{"compound": "Ba2GaZn", "space_group": "#11", "method": "DFT (r2SCAN)", "Ba 5p electron count per atom (filled states)": 6.0, "centre of gravity of the occupied Ba 5p states with respect to the Fermi energy [eV]": -14.31, "Zn 3d electron count per atom (filled states)": 10, "centre of gravity of the occupied Zn 3d states with respect to the Fermi energy [eV]": -7.38, "Ga 4s electron count per atom (filled states)": 1.6, "centre of gravity of the occupied Ga 4s states with respect to the Fermi energy [eV]": -5.96}
{"compound": "N6Sc8Zr", "space_group": "#148", "method": "DFT (r2SCAN)", "Sc 3d electron count per atom (filled states)": 1.6, "centre of gravity of the occupied Sc 3d states with respect to the Fermi energy [eV]": -2.73, "Zr 4d electron count per atom (filled states)": 2.5, "centre of gravity of the occupied Zr 4d states with respect to the Fermi energy [eV]": -3.62, "N 2p electron count per atom (filled states)": 4.2, "centre of gravity of the occupied N 2p states with respect to the Fermi energy [eV]": -4.43}
{"compound": "S24Zr13", "space_group": "#2", "method": "DFT (r2SCAN)", "Zr 4d electron count per atom (filled states)": 2.7, "S 3p electron count per atom (filled states)": 4.6, "centre of gravity of the occupied S 3p states with respect to the Fermi energy [eV]": -3.83}
{"compound": "Ag6Al4Ca", "space_group": "#187", "method": "DFT (r2SCAN)", "Ag 4d electron count per atom (filled states)": 9.8, "centre of gravity of the occupied Ag 4d states with respect to the Fermi energy [eV]": -5.57, "Al 3p electron count per atom (filled states)": 2.6, "centre of gravity of the occupied Al 3p states with respect to the Fermi energy [eV]": -3.20}
{"compound": "Cs3AgHg2F9", "space_group": "P-3m1", "method": "DFT (r2SCAN)", "Cs 5p electron count per atom (filled states)": 6.0, "centre of gravity of the occupied Cs 5p states with respect to the Fermi energy [eV]": -6.61, "Ag 4d electron count per atom (filled states)": 9.4, "centre of gravity of the occupied Ag 4d states with respect to the Fermi energy [eV]": -2.62, "Hg 5d electron count per atom (filled states)": 9.9, "centre of gravity of the occupied Hg 5d states with respect to the Fermi energy [eV]": -5.14}
{"compound": "ordered ZrGe0.5Si0.5Se", "space_group": "#115", "method": "DFT (r2SCAN)", "Si 3p electron count per atom (filled states)": 2.8, "Se 4p electron count per atom (filled states)": 4.5, "centre of gravity of the occupied Se 4p states with respect to the Fermi energy [eV]": -4.21}
{"compound": "C18H26N2Se2Sn", "space_group": "#5", "method": "r2SCAN+rVV10", "Sn 5p electron count per atom (filled states)": 1.6, "normalized first moment of the occupied Sn 5p projected density of states about the VBM [eV]": -2.27, "C 2p electron count per atom (filled states)": 2.9, "normalized first moment of the occupied C 2p projected density of states about the VBM [eV]": -4.92, "Se 4p electron count per atom (filled states)": 4.3, "normalized first moment of the occupied Se 4p projected density of states about the VBM [eV]": -1.65}
{"compound": "FeGa3Y2", "space_group": "#194", "method": "DFT (r2SCAN)", "Y 4d electron count per atom (filled states)": 2.2, "centre of gravity of the occupied Y 4d states with respect to the Fermi energy [eV]": -2.20, "Fe 3d electron count per atom (filled states)": 6.6, "centre of gravity of the occupied Fe 3d states with respect to the Fermi energy [eV]": -2.65, "Ga 4s electron count per atom (filled states)": 1.1, "centre of gravity of the occupied Ga 4s states with respect to the Fermi energy [eV]": -6.71}
{"compound": "C11H9N5O8", "space_group": "#9", "method": "r2SCAN+rVV10", "N 2p electron count per atom (filled states)": 2.6, "normalized first moment of the occupied N 2p projected density of states about the VBM [eV]": -7.23}
{"compound": "Au(HF2)F4", "space_group": "C2", "method": "r2SCAN+rVV10", "Au 5d electron count per atom (filled states)": 7.9, "normalized first moment of the occupied Au 5d projected density of states about the VBM [eV]": -5.28, "H 1s electron count per atom (filled states)": 0.3, "normalized first moment of the occupied H 1s projected density of states about the VBM [eV]": -7.48, "F 2p electron count per atom (filled states)": 5.5, "normalized first moment of the occupied F 2p projected density of states about the VBM [eV]": -2.61}
{"compound": "Ac2NpRb2S6", "space_group": "#12", "method": "r2SCAN+rVV10", "Rb 4p electron count per atom (filled states)": 6.0, "normalized first moment of the occupied Rb 4p projected density of states about the VBM [eV]": -10.40, "Ac 6d electron count per atom (filled states)": 1.7, "Ac 5f electron count per atom (filled states)": 0.5, "normalized first moment of the occupied Ac 5f projected density of states about the VBM [eV]": -2.63, "Np 6d electron count per atom (filled states)": 2.3}
{"compound": "CuINiO6", "space_group": "#102", "method": "DFT (r2SCAN)", "Cu 3d electron count per atom (filled states)": 8.9, "centre of gravity of the occupied Cu 3d states with respect to the Fermi energy [eV]": -3.56, "Ni 3d electron count per atom (filled states)": 8.1, "centre of gravity of the occupied Ni 3d states with respect to the Fermi energy [eV]": -1.89, "I 5p electron count per atom (filled states)": 1.5, "centre of gravity of the occupied I 5p states with respect to the Fermi energy [eV]": -7.33}
{"compound": "Cu2Hf2In", "space_group": "#127", "method": "DFT (r2SCAN)", "Hf 5d electron count per atom (filled states)": 3.2, "centre of gravity of the occupied Hf 5d states with respect to the Fermi energy [eV]": -2.39, "Cu 3d electron count per atom (filled states)": 9.6, "centre of gravity of the occupied Cu 3d states with respect to the Fermi energy [eV]": -3.90, "In 5s electron count per atom (filled states)": 1.1, "centre of gravity of the occupied In 5s states with respect to the Fermi energy [eV]": -6.58}
{"compound": "Mn6Si6Y", "space_group": "#191", "method": "DFT (r2SCAN)", "Y 4d electron count per atom (filled states)": 2.5, "centre of gravity of the occupied Y 4d states with respect to the Fermi energy [eV]": -3.11, "Mn 3d electron count per atom (filled states)": 5.9, "centre of gravity of the occupied Mn 3d states with respect to the Fermi energy [eV]": -2.01, "Si 3p electron count per atom (filled states)": 2.9, "centre of gravity of the occupied Si 3p states with respect to the Fermi energy [eV]": -3.59}
{"compound": "La4O12Zr3", "space_group": "#2", "method": "DFT (r2SCAN)", "La 5d electron count per atom (filled states)": 1.1, "normalized first moment of the occupied La 5d projected density of states about the VBM [eV]": -2.17, "La 4f electron count per atom (filled states)": 0.2, "normalized first moment of the occupied La 4f projected density of states about the VBM [eV]": -1.15, "Zr 4d electron count per atom (filled states)": 1.7, "normalized first moment of the occupied Zr 4d projected density of states about the VBM [eV]": -2.56}
{"compound": "C8H9F8N4NiSb", "space_group": "#129", "method": "r2SCAN+rVV10", "Ni 3d electron count per atom (filled states)": 8.2, "normalized first moment of the occupied Ni 3d projected density of states about the VBM [eV]": -1.88, "Sb 5s electron count per atom (filled states)": 0.6, "normalized first moment of the occupied Sb 5s projected density of states about the VBM [eV]": -9.98, "Sb 5p electron count per atom (filled states)": 0.8, "normalized first moment of the occupied Sb 5p projected density of states about the VBM [eV]": -6.84}